Calculated properties

Within DFT-r2SCAN, Sc4AsP2S (P2/m) is found to have an elastic constant (C44) of 81.7 GPa, an elastic constant (C55) of 82.1 GPa, an elastic constant (C66) of 70.8 GPa, an elastic constant (C15) of -17.7 GPa, an elastic constant (C25) of 17.1 GPa and an elastic constant (C35) of -0.1 GPa.
Within DFT-r2SCAN, WPt$_{3}$ (Pmmn) is found to have a colour CIELAB (L*) of 83, a colour CIELAB (a*) of -1, a colour CIELAB (b*) of -1 and a colour CIELAB (C*) of 1.
C$_{21}$H$_{13}$ClO (P-1) was studied in r2SCAN+rVV10, where its hole mass (at 16° from the normal to the bc plane) equals 3.2 m_e, its hole mass (at 16° from b) equals 8.9 m_e and its hole mass (at 4° from the normal to the ab plane) equals 36 m_e.
Within r2SCAN+rVV10, C10H14O (Cmc21) is found to have a distance to the next valence band of 0.03 eV.
K$_{2}$PtSe$_{2}$ (Immm) was studied in DFT-PBEsol, where its lowest optical phonon at the zone centre (negative if imaginary) equals 63.44 cm⁻¹, its mean electronic relative permittivity equals 6.285 and its long-wavelength refractive index (mean over directions) equals 2.507.
Ca$_{3}$MnFe$_{2}$O$_{8}$ (P2$_{1}$) was studied in r2SCAN+U, where its elastic constant (C11) equals 265 GPa, its elastic constant (C12) equals 99.7 GPa, its elastic constant (C13) equals 128 GPa, its elastic constant (C22) equals 238 GPa, its elastic constant (C23) equals 96.7 GPa and its elastic constant (C33) equals 244 GPa.
Rb$_{2}$Mg$_{3}$SiAs$_{4}$ (C222) was studied in DFT-HSE06, where its calculated least direct gap equals 1.97 eV and its calculated band gap with spin-orbit coupling equals 1.68 eV.
LaPdAlN (P4/nmm) was studied in DFT-r2SCAN, where its states at the Fermi level per eV per atom of its element (La 5d) equals 0.41, its states at the Fermi level per eV per atom of its element (La 4f) equals 0.072, its states at the Fermi level per eV per atom of its element (Pd 4d) equals 0.18, its states at the Fermi level per eV per atom of its element (Al 3p) equals 0.31 and its states at the Fermi level per eV per atom of its element (N 2p) equals 0.14.
A Zn vacancy in leiteite ZnAs$_{2}$O$_{4}$ (under the most favorable growth conditions for the defect) was studied in r2SCAN+rVV10 with HSE06 band edges, where its formation energy with Fermi level at valence band top (charge +2) equals 3.17 eV, its formation energy with Fermi level at valence band top (charge -1) equals 4.88 eV and its formation energy with Fermi level at valence band top (charge -2) equals 7.00 eV.
Rb$_{2}$MnSeS$_{2}$ (C2/m) was studied in r2SCAN+rVV10, where its energy of formation equals -1.08 eV/atom.
YSc$_{2}$Pd$_{9}$ (P4/mmm) was studied in DFT-r2SCAN, where its field gradient Vzz (Y) equals -0.02 ×10²¹ V/m², its field gradient Vzz (Sc) equals -0.07 ×10²¹ V/m², its field gradient's asymmetry (Sc) equals 0.00, its quadrupole coupling size (Sc) equals 0.393 MHz and its highest NQR line (Sc) equals 0.084 MHz.
Within DFT-r2SCAN, Ba$_{2}$ZrO$_{4}$ (Pbam) is found to have an energy above hull of 120 meV/atom, a cohesive energy of 6.28 eV/atom and a density of 6.00 g/cm³.
Within r2SCAN with HSE06 band edges, P on the Ga site in luzonite-type InGa$_{3}$P$_{4}$ is found to have a zero phonon line (electron capture at charge +2) of 1.11 eV, a relaxation energy (electron capture at charge +2) of 0.30 eV, a mean phonon energy (electron capture at charge +2) of 33 meV, a lower bound on the Huang Rhys factor (electron capture at charge +2) of 9.1, a classical barrier to nonradiative capture (electron capture at charge +2) of 0.55 eV and an emission peak if radiative (electron capture at charge +2) of 0.81 eV.
SrTiO$_{3}$ (R-3c) was studied in DFT-r2SCAN, where its electron density of states mass equals 2.4 m_e, its effective density of conduction states at 300 K equals 9.1e+19 per cm³, its distance to the next conduction band equals 0.00 eV, its hole mass equals 2.0 m_e, its hole density of states mass equals 7.3 m_e and its effective density of valence states at 300 K equals 4.9e+20 per cm³.
RbAuThS$_{3}$ (Cmcm) was studied in DFT-HSE06, where its calculated band gap equals 3.15 eV.
Within DFT-r2SCAN, corderoite (Hg$_{3}$S$_{2}$Cl$_{2}$) is found to have a lowest optical phonon at the zone centre (negative if imaginary) of 26.09 cm⁻¹, a mean lattice thermal conductivity at 300 K of 0.543 W/(m K) and a mean lattice thermal conductivity at 300 K with a single isotope of each element of 0.543 W/(m K).